Crystal & Symmetry & Case & Functional & Remark & Result \\
\hline
Sn5Rh6B2 & P-62m & - & PBEsol + SOC & - & resistivity at 300 K with current parallel to a 21 μΩ·cm; c-axis resistivity at 300 K 20 μΩ·cm \\
TiSiO4 & Cmmm & - & DFT (r2SCAN) & - & hole effective mass (harmonic mean over directions) 1.738 m_e \\
antiperovskite Sc3InN & Pm-3m & -2.4% uniaxial strain along [110] & DFT (r2SCAN) & - & average DOS within approximately ±0.2 eV of the Fermi level 0.466 states/eV per atom; ΔE vs. the undeformed cell 7.095 meV/atom; uniaxial normal stress (compression negative) -5.486 GPa \\
C4H20I8N2O4Sb2 & P21/c & - & hybrid DFT (HSE06) & - & calculated lowest direct bandgap 2.62 eV; calculated SOC-corrected band gap 2.28 eV; calculated minimum direct band gap with spin-orbit coupling 2.28 eV \\
bixbyite In2O3 & Ia-3 & Ge on In's site next to N on O's site & DFT (r2SCAN) & the host may rearrange around Ge_In–N_O(+5); Ge_In–N_O(+5) may not be converged & metastable (5+/4+) defect level above the top of the valence band -0.23 eV \\
NiDySb & F-43m & - & r2SCAN + SOC & The undoped crystal's own electrons and holes change the coefficient by 10 μV/K or more up to 10¹⁹ per cm³ at 600 K and up to 10²⁰ at 900 K, and the second set's often at heavier doping and lower temperature too. Those values hang on the gap, and on giving electrons and holes the same relaxation time. In the DFT code and without spin-orbit coupling, HSE06 gives these bands a gap of 0.45 eV & intrinsic electrical conductivity divided by the relaxation time at 300 K 0.0020 ×10¹⁸ per Ω m s; intrinsic electrical conductivity divided by the relaxation time at 600 K 0.28 ×10¹⁸ per Ω m s; intrinsic electrical conductivity divided by the relaxation time at 900 K 1.8 ×10¹⁸ per Ω m s \\
Ruddlesden-Popper Fe2Sr3O7 & - & C on the O site (site 1 of 3), sublattice concentration 1/28 & DFT (r2SCAN) & - & average DOS within approximately ±0.4 eV of the Fermi level 0.148 states/eV per atom; net spin magnetisation per cell 29.22 μB; largest atomic spin magnetic moment 3.424 μB \\
PuY3Li4Se8 & R-3m & - & DFT (r2SCAN) & - & E_f -1.91 eV per atom \\
AlCuNi2 & P4/mmm & (111) slab, top layer AlCuNi2, then AlCuNi2 & DFT (r2SCAN) & - & work function 4.92 eV \\
Zr3Te & I-4 & - & DFT (r2SCAN) & - & highest lattice vibrational frequency 224 cm^-1; average phonon frequency ⟨ω⟩ 144 cm^-1; Debye temperature from the first moment of the phonon density of states 277 K; largest phonon band gap 6 cm^-1; ZPE 26.8 meV/atom; specific heat capacity at constant volume cV (T = 298 K) 0.238 kJ/(kg K) \\
Zr2Tl2O7 & Fd-3m & - & DFT (r2SCAN) & - & E_f -2.20 eV per atom \\
ordered TiIn1.5Al1.5 & Pmmm & - & DFT (r2SCAN) & - & average DOS within approximately ±0.4 eV of the Fermi level 0.577 states/eV per atom \\
Bi4Ag5S9 & I4/mmm & - & r2SCAN+rVV10 & - & volume per atom 21.5 A^3/atom \\
Tl2SnClF5 & I4mm & - & r2SCAN+rVV10 & - & electron occupation of the 6s subshell per thallium atom 1.9; Tl 6s-band center vs. VBM (occupied states) -2.14 eV; electron occupation of the 6p subshell per thallium atom 0.4; Tl 6p-band center vs. VBM (occupied states) -2.83 eV; electron occupation of the 5s subshell per tin atom 0.6; Sn 5s-band center vs. VBM (occupied states) -6.54 eV \\
Tl3Bi3UTe8 & R-3m & - & r2SCAN+rVV10 & - & energy above the ground-state hull 37 meV/atom; atomisation energy per atom 3.16 eV per atom; mass density 7.57 g/cc \\
BaCaMgSb2 & Cmc21 & holes & HSE06 + SOC & - & maximum S²σ/τ at 600 K for abs(S) ≥ 100 μV/K 7.1 ×10¹⁰ W/(m K² s) \\
AuZrSb2 & Amm2 & - & DFT (r2SCAN) & - & shortest Au–Sb distance 2.78 Å; shortest Zr–Au distance 2.92 Å \\
ordered Ta0.5Nb0.5W & C2/m & - & HISS & - & volume per atom 16.6 A^3/atom \\
Ti5Si4 & Pnma & neutral missing Si atom, Wyckoff 4c, x = 0.04, y = 0.25, z = 0.39, silicon-rich & DFT (r2SCAN) & - & ΔEf without atomic relaxation 3.42 eV; change in total magnetic moment 0.0 μB \\
FeCrV2 & P4/mmm & - & DFT (r2SCAN) & - & unscreened Drude plasma frequency ħω_p 4.32 eV; smallest eigenvalue of the unscreened plasma frequency tensor 4.20 eV; ħω of the lowest plasmon 16.15 eV; solar absorptance of an opaque sample 43 %; light transmittance τv of a 10 nm layer 16 %; hyperbolic spectral bandwidth Δ(ħω) 0.00 eV \\
CaBi2O5 & Pbca & (021) surface & r2SCAN+rVV10 & may be polar & surface energy γ 1.03 J/m2 \\
Ga4Fe3Hf2 & Fmmm & - & r2SCAN + SOC & - & spin-only saturation magnetization μ₀M_s 0.45 T \\
SrS2C2N2 & C2/c & Si on the N site, chemical potentials set by the host's decomposition products & r2SCAN with HSE06 band edges & - & formation energy at the VBM for charge state +3 3.83 eV; formation energy at the VBM for charge state +2 4.40 eV; formation energy at the VBM for charge state 0 7.15 eV; formation energy at the VBM for charge state -1 10.19 eV \\
W2Ca3O3N4 & Cmc21 & - & rev-vdW-DF2 & - & magnetic moment per atom 0.00 μ_B/atom \\